When hexagonal PbAgY (P6̄2m) is calculated with PET-MAD-S 1.6 (machine-learned potential), the unit cell volume is 221.3 Å³, the number of atoms in the cell is 9 and the volume per atom is 24.59 Å³.
When CdTlAsSe (R3m) is calculated with r2SCAN, the unit cell volume (hexagonal axes) is 359.0 Å³, the number of atoms in the cell is 12 and the volume per atom is 29.91 Å³.
When β′-ZnAu is calculated with PBE, the cell volume V is 32.32 Å³ and the number of formula units Z is 1.
We ran r2SCAN on rhombohedral B₆TeO₁₂ (R3̄) and found that its cell volume (hexagonal axes) is 578.6 Å³, its number of atoms in the cell is 57 and its volume per atom is 10.15 Å³.
We ran MACE-MPA-0 (machine-learned potential) on Nb15Mo (Cmmm) and found that its conventional cell volume is 577.1 Å³ and its number of atoms in the cell is 32.
We ran r2SCAN on tetragonal MoTiCN (I4̄m2) and found that its unit cell volume (Z = 4) is 159.3 Å³.
We ran PBE+D4 on hexagonal In₂CaAsP (P6₃mc) and found that its conventional cell volume (Z = 2) is 257.7 Å³.
We ran r2SCAN on Cs4CdGa12Sb6P4 (Cm) and found that its conventional cell volume (54 atoms) is 1388 Å³ and its volume per atom is 25.71 Å³.
We ran r2SCAN on Ta2SeS2 (P21/m) and found that its cell volume V (10 atoms) is 189.2 Å³.
When trigonal ZnMgO₂ (P3m1) is calculated with SevenNet-0 (machine-learned potential), the unit-cell volume is 49.24 Å³ and the number of atoms in the cell is 4.
When trigonal V₂Ti₂C₇S₈ (P3) is calculated with r2SCAN, the volume of the unit cell (38 atoms) is 602.3 Å³.
When tetragonal AlAu₆Zr (P4/mmm) is calculated with r2SCAN, the unit cell volume (Z = 1) is 142.1 Å³.
When orthorhombic nickel monosilicide (Pmmn) is calculated with PBE, the cell volume V is 46.82 Å³ and the number of formula units Z is 2.
When Li2ZnSiTe4 (I-42m) is calculated with HSE06, the unit-cell volume is 462.6 Å³ and the number of atoms in the cell is 16.
We ran r²SCAN+rVV10 on trigonal Al₂Mg₂Po₅ (P3̄m1) and found that its cell volume is 293.7 Å³ and its number of formula units Z is 1.
When BaAgI3 (C2/m) is calculated with r2SCAN, the unit cell volume is 833.4 Å³ and the number of atoms in the cell is 20.